formula; symmetry; functional; sizes of spin moments (with spin-orbit coupling, Cr) [μB]; net spin moment (with spin-orbit coupling) [μB per formula unit]
monoclinic Fr₂CrCl₅·4H₂O; C2/c; r2SCAN+U; 2.47; 3.00